Q: What does HSE06 hybrid DFT give for Be3ZnCd2S4Se2 (space group P1, #1)?
A: The cell volume V (12 atoms) is 230.6 Å³ and the volume per atom is 19.22 Å³.

Q: What does DFT (PBEsol) give for SnGe2SiS8 (space group P-4, #81)?
A: The cell volume V is 288.7 Å³, the number of formula units Z is 1 and the volume per atom is 24.06 Å³.

Q: What does DFT (PBEsol) give for Sn2Sb2Te3S2 (space group Cm)?
A: The cell volume V is 530.0 Å³ and the number of formula units Z is 2.

Q: What does DFT (PBEsol) give for Cd2Be2SSe3 (space group Amm2, #38)?
A: The cell volume V (16 atoms) is 338.4 Å³.

Task: estimate the HSE06 hybrid DFT result for Cu2Au3Sn (space group Cmmm).
Answer: cell volume V 200.0 Å³ and number of formula units Z 2

Q: What does PET-OMat-S (machine-learned potential) give for ilmenite-type CaSnO3?
A: The cell volume V (hexagonal axes, 30 atoms) is 415.9 Å³.

Task: estimate the r2SCAN meta-GGA result for CdSnS2 (space group R-3m, #166).
Answer: cell volume V (hexagonal axes) 269.8 Å³ and number of atoms in the cell 12

Q: What does MACE-MPA-0 (machine-learned potential) give for Y3AlO (space group Pm-3m, #221)?
A: The cell volume V is 107.8 Å³ and the number of atoms in the cell is 5.

Q: What does r2SCAN+U give for FeB4O7 (space group Fdd2)?
A: The cell volume V (Z = 8) is 743.0 Å³.

Q: What does DFT (PBEsol) give for Pb4Se3 (space group C2/m, #12)?
A: The cell volume V is 402.8 Å³, the number of formula units Z is 2 and the volume per atom is 28.77 Å³.

Task: estimate the DFT (PBE) result for GaTa (space group Cmmm, #65).
Answer: cell volume V (4 atoms) 67.04 Å³

Q: What does HSE06 hybrid DFT give for Co3Tl2O8 (space group C2/m, #12)?
A: The cell volume V (Z = 2) is 281.8 Å³.

Task: estimate the r2SCAN meta-GGA result for Zr2V4Al3N3 (space group C2/c, #15).
Answer: cell volume V 617.3 Å³, number of atoms in the cell 48 and volume per atom 12.86 Å³

Q: What does rVV10 give for TaPtSe3Te (space group Cm, #8)?
A: The cell volume V is 292.6 Å³ and the number of atoms in the cell is 12.

Task: estimate the RPBE result for FeCo2Pt3Ni2 (space group P4mm, #99).
Answer: cell volume V (8 atoms) 106.3 Å³

Q: What does r2SCAN meta-GGA give for Sc2MnC2 (space group C2/m, #12)?
A: The cell volume V is 263.3 Å³, the number of atoms in the cell is 20 and the volume per atom is 13.17 Å³.

Q: What does HSE06 hybrid DFT give for TlAgS2 (space group I-42d)?
A: The cell volume V (Z = 4) is 412.6 Å³ and the volume per atom is 25.79 Å³.

Task: estimate the r2SCAN meta-GGA result for K2Mg2AsBi (space group P4mm, #99).
Answer: cell volume V 180.5 Å³, number of formula units Z 1 and volume per atom 30.08 Å³

Task: estimate the MACE-MPA-0 (machine-learned potential) result for Sr4O2TeSe (space group Amm2, #38).
Answer: cell volume V (Z = 2) 439.2 Å³ and volume per atom 27.45 Å³

Q: What does PBE+U give for Ca2CrP2O9 (space group P21/m)?
A: The cell volume V is 344.4 Å³ and the number of atoms in the cell is 28.

Task: estimate the r2SCAN+SOC result for Cu3S2Se (space group R3m).
Answer: cell volume V (hexagonal axes, 18 atoms) 326.7 Å³

Q: What does DFT-LDA give for Sn2Ge3STe4 (space group Cm, #8)?
A: The cell volume V is 529.8 Å³ and the number of formula units Z is 2.

Task: estimate the r2SCAN meta-GGA result for VW14Mo (space group Cmmm, #65).
Answer: cell volume V 503.0 Å³ and number of formula units Z 2

Q: What does r2SCAN meta-GGA give for monoclinic Dy2O3 (space group C2/m)?
A: The cell volume V (30 atoms) is 410.4 Å³.

Q: What does DFT-LDA give for K3MoO3F3 (space group R3)?
A: The cell volume V (hexagonal axes) is 465.6 Å³ and the number of formula units Z is 3.

Q: What does r2SCAN+U give for orthorhombic YFeO3 (space group Pnma, #62)?
A: The cell volume V is 225.8 Å³ and the number of atoms in the cell is 20.

Q: What does DFT (PBEsol) give for CaRhNiSn2 (space group I-4m2, #119)?
A: The cell volume V (10 atoms) is 205.3 Å³.

Task: estimate the r2SCAN meta-GGA result for YbCd2Sb2 (space group P-3m1, #164).
Answer: cell volume V (5 atoms) 142.2 Å³ and volume per atom 28.45 Å³

Task: estimate the DFT (PBEsol) result for CaCrOSe (space group Pmn21, #31).
Answer: cell volume V (Z = 2) 142.7 Å³

Task: estimate the r2SCAN+rVV10 result for SmAgS2 (space group R-3m).
Answer: cell volume V (hexagonal axes) 262.1 Å³ and number of atoms in the cell 12

Task: estimate the r2SCAN meta-GGA result for HfZr5Co6 (space group Immm, #71).
Answer: cell volume V 394.1 Å³, number of atoms in the cell 24 and volume per atom 16.42 Å³

Task: estimate the DFT (PBE) result for KTaS3 (space group R3c, #161).
Answer: cell volume V (hexagonal axes) 705.9 Å³ and number of atoms in the cell 30